First-principles data

| Compound | Space group | System | Method | Remark | Result | experiment |
|---|---|---|---|---|---|---|
| AcGaF6 | R-3m, No. 166 | - | HSE06+BSE | - | ground-state direct-exciton binding energy 1.252 eV; refractive index at 589 nm including excitonic effects 1.634 | - |
| CS14 | R-3m, No. 166 | at 0.5 GPa | HSE06+BSE | - | ground-state direct-exciton binding energy 1.502 eV; first bright exciton energy E_X 2.960 eV | - |
| Li4OBr2 | I4/mmm, No. 139 | biaxially strained by +2% in the (110) plane | HSE06+BSE | - | ground-state direct-exciton binding energy 0.514 eV; first bright exciton energy E_X 5.547 eV; refractive index at 589 nm including excitonic effects 1.985 | - |
| GaSCl | P2_1/m, No. 11 | fixed AlSCl cell | HSE06+BSE | - | ground-state direct-exciton binding energy 1.008 eV; first bright exciton energy E_X 3.583 eV; refractive index at 589 nm including excitonic effects 2.092 | - |
| thiourea | P2_1/c, No. 14 | - | HSE06+BSE | - | ground-state direct-exciton binding energy 2.440 eV; first bright exciton energy E_X 4.665 eV; refractive index at 589 nm including excitonic effects 1.796 | refractive index 1.685 (at 589 nm, middle principal value, 298 K) |
| LaHBr2 | R3m, No. 160 | fixed LaHCl2 cell | HSE06+BSE | doubtful | ground-state direct-exciton binding energy 0.408 eV; refractive index at 589 nm including excitonic effects 2.306 | - |